First-principles data

* ordered Rb0.5K0.5AsF4 (space group C2): DFT-LDA (remark: doubtful: it includes the strain energy of another functional's geometry) mixing energy relative to KAsF4 and RbAsF4 in the C2 structure 0.426 meV per atom